DFT results

Formula; Symmetry; Theory; Unit cell volume (Z = 1) [Å³]
B2NSb; P3m1; r2SCAN; 48.31